Crystal; Symmetry; Theory; Result
LaNi2Sn2; #129; r²SCAN; heat of formation -0.6 eV/atom
Ca11Si4O18S; #139; r2SCAN with independent particles and HSE06's gap; "electronic contribution to the relative permittivity at the independent-particle level 3.05; Abbe no. 42.7; spread in the absorption edge across light polarizations 0.26 eV; α at λ = 589 nm 0.00 per μm"